r²SCAN run on Pd3AuIn (space group Cmcm) finished: average interband ε₂ between 800 and 2500 nm = 28
r²SCAN run on orthorhombic LaNiCu₂ (space group Cmcm) finished: average interband ε₂ between 800 and 2500 nm = 35
r²SCAN run on Ca2Ga3Al5 (space group P-4m2) finished: average interband ε₂ between 800 and 2500 nm = 20
r²SCAN run on orthorhombic SrPd₃Ge₂ (space group Imma) finished: average interband ε₂ between 800 and 2500 nm = 30